crystal & space group & method & result \\
\hline
K2Li2Th3P4 & P3m1 & r²SCAN+rVV10 & unit cell volume (Z = 1) 302.9 Å³ \\
MgIn2SnN4 & I-42m & r²SCAN+D3(BJ)-ATM & unit cell volume (Z = 2) 234.6 Å³; volume per atom 14.67 Å³ \\